First-principles data

Al2O3 in Pbcn, S on O's site, site 8d at 0.15 0.39 0.4, in the growth that favours it most by r2SCAN with HSE06 band edges (remark: further charges may be stable) => formation energy with Fermi level in mid gap 3.41 eV
Mg2B2O5 (dimagnesium diborate) in P-1, substitutional C on the O site, site 2i at 0.06 0.86 0.3, in the growth that favours it most by r2SCAN with HSE06 band edges (remark: further charges may be stable) => formation energy with Fermi level in mid gap 3.35 eV
LaSe2 (lanthanum diselenide) in P2_1/c, substitutional P on the Se site, site 4e at 0.5 0.68 0.38, in the growth that favours it most by r2SCAN+rVV10 with HSE06 band edges => formation energy with Fermi level in mid gap 0.26 eV
CaTi2O5 in Pbam, substitutional Li on the Ca site, in the growth that favours it most by r2SCAN with HSE06 band edges (remark: further charges may be stable) => formation energy with Fermi level in mid gap 1.14 eV
CoAsS (cobalt arsenide sulfide) in Pmn2_1, substitutional O on the S site, in the growth that favours it most by r2SCAN with HSE06 band edges => formation energy with Fermi level in mid gap 1.11 eV
PtI3 in C2/c, F on I's site, site 8f at 0.13 0.43 0.14, in equilibrium with the phases into which the crystal would decompose by r2SCAN+rVV10 with HSE06 band edges => formation energy with Fermi level in mid gap 0.31 eV
rutile (titanium(IV) oxide), substitutional Zn on the Ti site, in the growth that favours it most by r2SCAN with HSE06 band edges => formation energy with Fermi level in mid gap 0.95 eV
magnesium scandium sulfide thiospinel, substitutional F on the S site, in the growth that favours it most by r2SCAN with HSE06 band edges => formation energy with Fermi level in mid gap 0.60 eV
SrTeO4 (strontium tellurate) in Pbcn, H in an interstitial position, in the growth that favours it most by r2SCAN with HSE06 band edges => formation energy with Fermi level in mid gap 0.06 eV
CsBa2Ta3O10 in P4/mmm, Ta vacancy, site 1d at 0.5 0.5 0.5, in the growth that favours it most by r2SCAN with HSE06 band edges => formation energy with Fermi level in mid gap 6.06 eV
MgGeAs2 in I-42d, Ge on Mg's site, in the growth that favours it most by r2SCAN with HSE06 band edges => formation energy with Fermi level in mid gap 1.22 eV
MgZnO2 in P3m1, Mg vacancy, in the growth that favours it most by r2SCAN with HSE06 band edges => formation energy with Fermi level in mid gap 3.45 eV
Ge2TeSe in Pm, substitutional N on the Se site, in the growth that favours it most by r2SCAN+rVV10 with HSE06 band edges => formation energy with Fermi level in mid gap 1.76 eV
Tb3ONSe2 in C2/m, F on O's site, in the growth that favours it most by r2SCAN with HSE06 band edges (remark: further charges may be stable) => formation energy with Fermi level in mid gap -0.92 eV
AgGaSiSe4 in I-4, substitutional Sr on the Ag site, in the growth that favours it most by r2SCAN+rVV10 with HSE06 band edges => formation energy with Fermi level in mid gap 1.83 eV
CdZn3Se4 in P-43m, substitutional In on the Cd site, in the growth that favours it most by r2SCAN with HSE06 band edges => formation energy with Fermi level in mid gap -0.25 eV
wurtsalt ZnZrN2, antisite Zr on the Zn sublattice, in equilibrium with the phases into which the crystal would decompose by r2SCAN with HSE06 band edges (remark: further charges may be stable) => formation energy with Fermi level in mid gap 0.84 eV
SrSi7P10 in P1, Sr self-interstitial, in the growth that favours it most by r2SCAN with HSE06 band edges (remark: further charges may be stable) => formation energy with Fermi level in mid gap 2.72 eV
Zn3Te2Se in Cc, substitutional Ni on the Zn site, site 4a at 0.0 0.24 0.52, in the growth that favours it most by r2SCAN+rVV10 with HSE06 band edges => formation energy with Fermi level in mid gap 0.60 eV
Na4CdU3N8 in R-3m, substitutional C on the N site, site 6c at 0 0 0.23, in equilibrium with the phases into which the crystal would decompose by r2SCAN with HSE06 band edges (remark: further charges may be stable) => formation energy with Fermi level in mid gap 5.32 eV
InGa7As8 in F-43m, In vacancy, in the growth that favours it most by r2SCAN with HSE06 band edges => formation energy with Fermi level in mid gap 2.45 eV
Mg2GaPN4 in Pmn2_1, Mg vacancy, in the growth that favours it most by r2SCAN with HSE06 band edges => formation energy with Fermi level in mid gap 3.87 eV
Al5C3N in P63mc, C vacancy, site 2b at 1/3 2/3 0.98, in the growth that favours it most by r2SCAN with HSE06 band edges (remark: further charges may be stable) => formation energy with Fermi level in mid gap 0.92 eV
chalcopyrite MgSnAs2, substitutional C on the As site, in the growth that favours it most by r2SCAN+rVV10 with HSE06 band edges => formation energy with Fermi level in mid gap 2.78 eV